DFT results

a thermal average over PBEsol's bands (fitted to HSE06's, with spin-orbit coupling) predicts that rock-salt SrO (Fm-3m) has a conductivity effective mass of holes from the HSE06 band structure of 1.671 m₀.